Simulation summary

With SevenNet-0 (machine-learned potential), we obtain for ZrCu₂Na₂Te₄ (space group C2/m) a wavenumber of the lowest-lying optical phonon at the Brillouin zone centre (negative if imaginary) of 21.11 1/cm.
Calculations on SiSn (space group P63mc) (+2% biaxial strain in the (0001) plane, other dimensions held) with GFN1-xTB (tight binding) yield a wavenumber of the lowest-lying optical phonon at the Brillouin zone centre (negative if imaginary) of 23.38 1/cm.
Calculations on GaHgRhIr (space group F-43m) with vdW-DF2 yield a wavenumber of the lowest-lying optical phonon at the Brillouin zone centre (negative if imaginary) of 79.79 1/cm.
With PBEsol, we obtain for Zn₃CdBe₂Te₆ (space group P3m1) a wavenumber of the lowest-lying optical phonon at the Brillouin zone centre (negative if imaginary) of 24.63 1/cm, a mean electronic dielectric constant ε∞ of 8.514 and a directionally averaged long-wavelength refractive index of 2.918.
Calculations on PbSrCl₄ (space group P4/mmm) with LDA yield a wavenumber of the lowest-lying optical phonon at the Brillouin zone centre (negative if imaginary) of 55.51 1/cm, a mean electronic dielectric constant ε∞ of 3.997, a directionally averaged long-wavelength refractive index of 1.999 and an optical birefringence (extraordinary minus ordinary) of -0.031.
Calculations on ordered Mg₀.₅Hg₀.₅Te (space group I-42d) (at p = 2 GPa) with PBEsol yield a wavenumber of the lowest-lying optical phonon at the Brillouin zone centre (negative if imaginary) of 18.67 1/cm.
Calculations on MgFeGa (space group I4mm) with HSE06 (remark: not the ground state; doubtful) yield a wavenumber of the lowest-lying optical phonon at the Brillouin zone centre (negative if imaginary) of 152.7 1/cm.
With PBEsol, we obtain for ordered Sr₀.₅Ca₀.₅Cd (space group Fm-3m) a wavenumber of the lowest-lying optical phonon at the Brillouin zone centre (negative if imaginary) of 60.01 1/cm, a total EPC strength λ of 0.367 and a 300 K electron mean free path of 7.379 nm.
Calculations on BAl3Sb4 (space group R3m) (at 1 GPa) with MACE-MPA-0 (machine-learned potential) yield a wavenumber of the lowest-lying optical phonon at the Brillouin zone centre (negative if imaginary) of 42.18 1/cm.
With r2SCAN, we obtain for Hf₂Na₂O₅ (space group C2/m) a wavenumber of the lowest-lying optical phonon at the Brillouin zone centre (negative if imaginary) of 35.19 1/cm, a mean electronic dielectric constant ε∞ of 2.903 and a directionally averaged long-wavelength refractive index of 1.704.
Calculations on ordered Ga₀.₇₅Al₀.₂₅P (space group Amm2) with r2SCAN yield a wavenumber of the lowest-lying optical phonon at the Brillouin zone centre (negative if imaginary) of 83.68 1/cm, an average κL at 300 K of 52.01 W/mK and an average κL at 300 K (isotopically pure) of 53.70 W/mK.
Calculations on Ag₈Ni (space group I4/mmm) with PBEsol yield a wavenumber of the lowest-lying optical phonon at the Brillouin zone centre (negative if imaginary) of 89.51 1/cm.